Simulation summary

compound; space group; theory; normalized volume derivative of the magnetic moment, (V/M)(dM/dV); bulk modulus [GPa]
hexagonal Bi2PdCa6; P-62m; r2SCAN+rVV10; 0.58; 37.6
tetragonal V4TaSb4; I4/m; r²SCAN; 3.26; 53.9